According to PET-MAD-S 1.6 (machine-learned potential), MgZnO2 (R-3m, no. 166) has a volume of the conventional unit cell (hexagonal axes) of 114.4 Å³ and a number of formula units Z of 3.
At the LDA level, AlB3N4 (Imm2) shows a volume of the conventional unit cell of 154.0 Å³ and a number of atoms in the cell of 16.
At the r2SCAN level, Y4Rh2N (Fd-3m) shows a volume of the conventional unit cell of 2228 Å³ and a number of atoms in the cell of 112.
At the r2SCAN0 level, Ba3Sc4O9 (R-3m) shows a volume of the conventional unit cell (hexagonal axes, 48 atoms) of 682.6 Å³.
At the r2SCAN level, Pd2CuGe (Pmmn, no. 59) shows a volume of the conventional unit cell of 111.4 Å³ and a number of atoms in the cell of 8.
At the PBE level, LiF (F-43m) shows a volume of the conventional unit cell of 82.88 Å³ and a number of atoms in the cell of 8.
According to revTPSS, Li2TaNbO6 (Fm-3m) has a volume of the conventional unit cell (40 atoms) of 492.5 Å³.
At the r2SCAN level, Hf3Zr3B3N2 (Cm, no. 8) shows a volume of the conventional unit cell (22 atoms) of 317.7 Å³.
At the HSE06 level, SiBr2F2 (Fmm2, no. 42) shows a volume of the conventional unit cell (Z = 4) of 714.2 Å³.
At the PET-OMat-S (machine-learned potential) level, LaScCS (R3m, no. 160) shows a volume of the conventional unit cell (hexagonal axes, 12 atoms) of 230.5 Å³ and a volume per atom of 19.21 Å³.
At the r2SCAN level, Lu2NiBC2 (P4/nmm, no. 129) shows a volume of the conventional unit cell (Z = 2) of 149.9 Å³.
At the r2SCAN+U level, SrFeF5 (Immm, no. 71) shows a volume of the conventional unit cell (Z = 2) of 229.2 Å³.
According to r2SCAN+D4, hexagonal lithium iodate has a volume of the conventional unit cell (Z = 2) of 130.6 Å³.
At the MACE-MPA-0 (machine-learned potential) level, aluminium niobate (AlNbO4) (F-43m, no. 216) shows a volume of the conventional unit cell of 585.5 Å³, a number of atoms in the cell of 24 and a volume per atom of 24.39 Å³.
According to r2SCAN, NaNbSe2 (P63/mmc, no. 194) has a volume of the conventional unit cell of 163.4 Å³ and a number of atoms in the cell of 8.
At the r2SCAN level, CmCl3 (P63/m, no. 176) shows a volume of the conventional unit cell of 201.7 Å³, a number of atoms in the cell of 8 and a volume per atom of 25.22 Å³.
At the r2SCAN+rVV10 level, Cs2LiAlAs2 (Pmmn) shows a volume of the conventional unit cell (12 atoms) of 375.7 Å³ and a volume per atom of 31.31 Å³.
At the r2SCAN level, Na4MnPtS4 (Ibam) shows a volume of the conventional unit cell (Z = 4) of 888.0 Å³.
At the r2SCAN+rVV10 level, BaBi2O4 (P4/mmm) shows a volume of the conventional unit cell of 154.1 Å³ and a number of formula units Z of 1.
According to PBEsol, Hf2Sn (I4/mmm, no. 139) has a volume of the conventional unit cell (6 atoms) of 126.9 Å³.
At the r2SCAN level, GeSnO4 (P2/c) shows a volume of the conventional unit cell (12 atoms) of 125.9 Å³.
According to HSE06, Nb2MoO8 (Cmm2, no. 35) has a volume of the conventional unit cell (Z = 2) of 304.4 Å³.
According to PBE+D3(BJ), CdZnSSe (Pmm2, no. 25) has a volume of the conventional unit cell of 95.64 Å³ and a number of atoms in the cell of 4.
At the r2SCAN+D3(BJ)-ATM level, TaV2MoP4 (Pmm2, no. 25) shows a volume of the conventional unit cell of 112.4 Å³, a number of formula units Z of 1 and a volume per atom of 14.05 Å³.
At the vdW-DF-C09 level, TaNb2SbO10 (Pm, no. 6) shows a volume of the conventional unit cell (Z = 1) of 196.9 Å³ and a volume per atom of 14.06 Å³.
At the MACE-MPA-0 (machine-learned potential) level, Sr2ScNbO6 (I4/m, no. 87) shows a volume of the conventional unit cell of 271.4 Å³ and a number of formula units Z of 2.
At the EAM (force field) level, Au8Al (I4/mmm) shows a volume of the conventional unit cell of 306.0 Å³ and a number of formula units Z of 2.
At the r2SCAN level, Na2TlPS4 (I-42m, no. 121) shows a volume of the conventional unit cell (Z = 2) of 399.4 Å³.
According to r2SCAN, Mo2SiO5 (P-62m) has a volume of the conventional unit cell (16 atoms) of 192.0 Å³.
At the PBEsol level, Sn7Si (I-42m) shows a volume of the conventional unit cell (16 atoms) of 408.5 Å³ and a volume per atom of 25.53 Å³.
According to PBEsol, ZrTaSe2Te2 (P2/m, no. 10) has a volume of the conventional unit cell (6 atoms) of 150.1 Å³.
According to MACE-MPA-0 (machine-learned potential), ordered Sn0.5Si0.5Se2 (P2, no. 3) has a volume of the conventional unit cell of 536.6 Å³ and a number of atoms in the cell of 18.